{"compound": "InHF", "space_group": "C2/m, No. 12", "method": "r²SCAN+rVV10", "interband imaginary permittivity ε″ at 3 eV": 5.3, "interband imaginary permittivity ε″ at 5 eV": 3.0}
{"compound": "Mg2Rh2As", "space_group": "P4/mbm, No. 127", "method": "r²SCAN", "interband imaginary permittivity ε″ at 0.5 eV": 41, "interband imaginary permittivity ε″ at 0.75 eV": 29, "interband imaginary permittivity ε″ at 1 eV": 23, "interband imaginary permittivity ε″ at 1.25 eV": 13, "interband imaginary permittivity ε″ at 1.5 eV": 11, "interband imaginary permittivity ε″ at 2 eV": 18}
{"compound": "SrPdAuSn2", "space_group": "P4/nmm, No. 129", "method": "r²SCAN", "interband imaginary permittivity ε″ at 3 eV": 4.6, "interband imaginary permittivity ε″ at 5 eV": 7.1}
{"compound": "LaAg6In6", "space_group": "Immm, No. 71", "method": "r²SCAN", "interband imaginary permittivity ε″ at 0.5 eV": 61, "interband imaginary permittivity ε″ at 0.75 eV": 46, "interband imaginary permittivity ε″ at 1 eV": 45, "interband imaginary permittivity ε″ at 1.25 eV": 44, "interband imaginary permittivity ε″ at 1.5 eV": 41, "interband imaginary permittivity ε″ at 2 eV": 22}